Computed values

r2SCAN predicts that ZrTcS2Br2 [Imm2] has a theoretical density of 5.00 g/cc, an energy relative to competing phases of 83 meV/atom and a cohesion energy of 4.66 eV atom⁻¹.

r2SCAN predicts that L21 YPd$_{2}$In has a compression modulus of 114 GPa.

r2SCAN predicts that Li$_{2}$SrEuP$_{2}$ [P-3m1] has a total magnetic moment per atom of 1.17 μB/atom.

PBE predicts that Mn$_{2}$(OH)$_{3}$Br [P1] has a theoretical density of 2.94 g/cc, an energy relative to competing phases of 100 meV/atom and a cohesion energy of 3.84 eV atom⁻¹.

PBEsol predicts that wurtzite ZnTe [P63mc] (+0.8% uniaxial strain along [0001]) has a lattice constant a of 4.262 Å, a lattice parameter c of 7.085 Å, a theoretical density of 5.751 g/cc, an average distance from each atom to its closest neighbor of 2.622 Å, a shortest Zn nearest-neighbour distance of 2.622 Å and a longest center-to-vertex distance in the Zn coordination polyhedron of 2.636 Å. When unstrained ZnTe (F-43m) is measured, the density is 5.72 g/cm³. When unstrained ZnTe (wurtzite, P63mc) is measured, a = 4.31, c = 7.09 Å (298 K).

PBE gives ZrTaSi [Pnma] a mean atomic volume of 18.1 Å³ per atom.

optB86b-vdW gives PdPtI$_{4}$ [P-1] a calculated band gap E$_{g}$ of 0.54 eV.

r2SCAN+rVV10 gives tetragonal magnesium cobalt hydride a theoretical density of 2.96 g/cc, an energy relative to competing phases of -60 meV/atom and a cohesion energy of 2.85 eV atom⁻¹. When it is measured, the density is 2.882 g/cm³.

LDA gives Ge$_{2}$OF$_{5}$ [C2/m] a calculated E$_{g}$ (direct) of 3.588 eV.

PBEsol predicts that rock-salt TiC [Fm-3m] (+1.6% biaxial strain in the (110) plane) has a lowest optical phonon frequency at Γ (imaginary shown as negative) of 498.7 1/cm, an e-ph coupling constant of 0.203 and an electron mean free path at 300 K of 20.34 nm.

r2SCAN+rVV10 gives marcasite-type ruthenium diphosphide [Pnnm] a theoretical density of 6.23 g/cc, an energy relative to competing phases of -78 meV/atom and a cohesion energy of 5.30 eV atom⁻¹. As measured, it has a density of 6.256 g/cm³ (loellingite, 298 K).

r2SCAN+rVV10 predicts that RaBaSb [I4/mmm] has a theoretical density of 5.97 g/cc, an energy relative to competing phases of 75 meV/atom, a cohesion energy of 3.22 eV atom⁻¹ and a density of states at the Fermi energy of 0.50 per eV per atom.